DFT results

Within r2SCAN+rVV10, BaCrCl₄ in #140 is found to have a cell volume V (Z = 4) of 670.8 Å³.
Within PET-OMat-S (machine-learned potential), MgZn3S4 in P3m1 is found to have a cell volume V of 167.3 Å³ and a number of atoms in the cell of 8.
Ag2InTaO5 in P4mm was studied in DFT (r2SCAN), where its cell volume V (Z = 1) equals 130.0 Å³.
Ba₂Sb₂O₇ in #74 was studied in SevenNet-l3i5 (machine-learned potential), where its cell volume V (44 atoms) equals 677.6 Å³.
Within DFT (r2SCAN), wurtzite BP is found to have a cell volume V (4 atoms) of 46.72 Å³.
Within r2SCAN+rVV10, CaCeI4 in P2/m is found to have a cell volume V (6 atoms) of 248.5 Å³.
Within PBE+D3(BJ), AlB₅N₆ in #38 is found to have a cell volume V (Z = 2) of 236.7 Å³ and a volume per atom of 9.864 Å³.
Lu₃ScO₆ in #148 was studied in DFT (PBEsol), where its cell volume V (hexagonal axes) equals 792.0 Å³, its number of formula units Z equals 6 and its volume per atom equals 13.20 Å³.
Within r2SCAN+rVV10, Ta₃MoSeS₇ in #160 is found to have a cell volume V (hexagonal axes, 36 atoms) of 702.0 Å³ and a volume per atom of 19.50 Å³.
2H-Ag was studied in PET-OMAD-S (machine-learned potential), where its cell volume V (2 atoms) equals 33.28 Å³.
Within HSE12s, Ti₂Nb₂C₃N in #65 is found to have a cell volume V of 165.3 Å³, a number of formula units Z of 2 and a volume per atom of 10.33 Å³.
Within DFT (PBEsol), Cs3NaF4 in Pm-3m is found to have a cell volume V of 194.4 Å³, a number of formula units Z of 1 and a volume per atom of 24.29 Å³.
tetragonal scheelite BiVO₄ was studied in PBEsol+U, where its cell volume V (Z = 4) equals 303.9 Å³ and its volume per atom equals 12.66 Å³.
Zr₄S₅Se₃ in #6 was studied in GFN1-xTB (tight binding) (remark: doubtful: it relaxed to a cell whose proportions differ from the given one's by over 8%), where its cell volume V (12 atoms) equals 273.9 Å³.
BaTiN₂ in #122 was studied in PET-MAD-S 1.6 (machine-learned potential), where its cell volume V (Z = 4) equals 271.6 Å³.
Al₂RuCu in #225 was studied in BEEF-vdW, where its cell volume V (16 atoms) equals 216.1 Å³ and its volume per atom equals 13.51 Å³.
Within DFT (PBEsol), BaCaAl4O8 in Pm is found to have a cell volume V of 157.6 Å³ and a number of formula units Z of 1.
B1 InAs was studied in DFT (r2SCAN), where its cell volume V (Z = 4) equals 184.1 Å³.
wurtzite CuI in #186 was studied in GFN1-xTB (tight binding), where its cell volume V equals 118.9 Å³ and its number of atoms in the cell equals 4.
SiO2 in I41/amd was studied in DFT (LDA), where its cell volume V equals 101.5 Å³ and its number of formula units Z equals 4.
Within hybrid DFT (HSE06), PdCu4 in I4/m is found to have a cell volume V (10 atoms) of 126.4 Å³.
Cd₄ZnS₄Se in #160 was studied in r2SCAN+rVV10, where its cell volume V (hexagonal axes) equals 734.8 Å³ and its number of formula units Z equals 3.
LiZrNiIn in #129 was studied in DFT (r2SCAN), where its cell volume V (8 atoms) equals 135.6 Å³.
MgHg2WN4 in I-42m was studied in PET-MAD-S 1.6 (machine-learned potential), where its cell volume V equals 240.2 Å³ and its number of atoms in the cell equals 16.
Cd₃Pb₂Se₅ in #44 was studied in vdW-DF-cx (remark: doubtful: it relaxed to a cell whose proportions differ from the given one's by over 8%), where its cell volume V equals 625.9 Å³, its number of atoms in the cell equals 20 and its volume per atom equals 31.30 Å³.
Sr2HfZrO6 in Pmm2 was studied in DFT (PBEsol), where its cell volume V equals 140.0 Å³ and its number of atoms in the cell equals 10.
Within DFT (r2SCAN), Zr6RuCdZn in P-6 is found to have a cell volume V of 188.5 Å³, a number of atoms in the cell of 9 and a volume per atom of 20.94 Å³.
Mn₅S₈ in #216 was studied in DFT (r2SCAN), where its cell volume V equals 982.3 Å³ and its number of atoms in the cell equals 52.
MgSc₂SiO₆ in #148 was studied in MACE-MPA-0 (machine-learned potential), where its cell volume V (hexagonal axes, Z = 3) equals 306.0 Å³ and its volume per atom equals 10.20 Å³.
Rh in #194 was studied in DFT (r2SCAN), where its cell volume V equals 54.96 Å³, its number of atoms in the cell equals 4 and its volume per atom equals 13.74 Å³.
BiSeI in #62 was studied in DFT (r2SCAN), where its cell volume V (Z = 4) equals 420.8 Å³ and its volume per atom equals 35.07 Å³.
RuPSe in #14 was studied in PET-OMat-S (machine-learned potential), where its cell volume V (12 atoms) equals 199.4 Å³ and its volume per atom equals 16.62 Å³.